Simulation summary

r2SCAN run on NbPdPtAl (space group P4mm, no. 99) finished: imaginary dielectric function ε2 (interband only) at 3 eV = 12, imaginary dielectric function ε2 (interband only) at 5 eV = 11
r2SCAN run on Hf3Cu4Zn2 (space group C2/m, no. 12) finished: imaginary dielectric function ε2 (interband only) at 0.5 eV = 52, imaginary dielectric function ε2 (interband only) at 0.75 eV = 36, imaginary dielectric function ε2 (interband only) at 1 eV = 35, imaginary dielectric function ε2 (interband only) at 1.25 eV = 31, imaginary dielectric function ε2 (interband only) at 1.5 eV = 26, imaginary dielectric function ε2 (interband only) at 2 eV = 23
r2SCAN run on A15 Nb3Si (space group Pm-3n, no. 223) finished: imaginary dielectric function ε2 (interband only) at 0.5 eV = 83, imaginary dielectric function ε2 (interband only) at 0.75 eV = 56, imaginary dielectric function ε2 (interband only) at 1 eV = 43, imaginary dielectric function ε2 (interband only) at 1.25 eV = 51, imaginary dielectric function ε2 (interband only) at 1.5 eV = 36, imaginary dielectric function ε2 (interband only) at 2 eV = 25
r2SCAN run on CaYPt2Ga4 (space group Amm2, no. 38) finished: imaginary dielectric function ε2 (interband only) at 3 eV = 11, imaginary dielectric function ε2 (interband only) at 5 eV = 8.7
r2SCAN run on La2Pt3AgGa4 (space group P-4m2, no. 115) finished: imaginary dielectric function ε2 (interband only) at 3 eV = 7.0, imaginary dielectric function ε2 (interband only) at 5 eV = 7.3
r2SCAN run on ThNi2Zn (space group R-3m, no. 166) finished: imaginary dielectric function ε2 (interband only) at 0.5 eV = 71, imaginary dielectric function ε2 (interband only) at 0.75 eV = 40, imaginary dielectric function ε2 (interband only) at 1 eV = 36, imaginary dielectric function ε2 (interband only) at 1.25 eV = 29, imaginary dielectric function ε2 (interband only) at 1.5 eV = 28, imaginary dielectric function ε2 (interband only) at 2 eV = 24
r2SCAN+rVV10 run on SrPtSb (space group P-6m2) finished: imaginary dielectric function ε2 (interband only) at 0.5 eV = 8.7, imaginary dielectric function ε2 (interband only) at 0.75 eV = 4.6, imaginary dielectric function ε2 (interband only) at 1 eV = 5.2, imaginary dielectric function ε2 (interband only) at 1.25 eV = 24, imaginary dielectric function ε2 (interband only) at 1.5 eV = 15, imaginary dielectric function ε2 (interband only) at 2 eV = 5.8
r2SCAN run on ScZr2TiO (space group P4/mmm, no. 123) finished: imaginary dielectric function ε2 (interband only) at 0.5 eV = 69, imaginary dielectric function ε2 (interband only) at 0.75 eV = 56, imaginary dielectric function ε2 (interband only) at 1 eV = 39, imaginary dielectric function ε2 (interband only) at 1.25 eV = 29, imaginary dielectric function ε2 (interband only) at 1.5 eV = 25, imaginary dielectric function ε2 (interband only) at 2 eV = 19